Calculated properties

| Crystal | Space group | Method | Energy separation ΔE to the next valence band [eV] |
|---|---|---|---|
| CsZnBe₃F₉ | #188 | r2SCAN meta-GGA | 0.00 |
| K2BiIO6 | Fm-3m | r2SCAN meta-GGA | 0.13 |
| Rb3Ca2CdF9 | P-3m1 | r2SCAN meta-GGA | 0.00 |
| Rb2Bi2O5 | P1 | r2SCAN meta-GGA | 0.37 |
| C₅H₄NI | #43 | r2SCAN+rVV10 | 0.00 |
| Ca₂RhTaO₆ | #14 | r2SCAN meta-GGA | 0.00 |
| Au2O2(SO4) | Pc | r2SCAN meta-GGA | 0.00 |
| Ca₄As₂S | #122 | r2SCAN meta-GGA | 0.00 |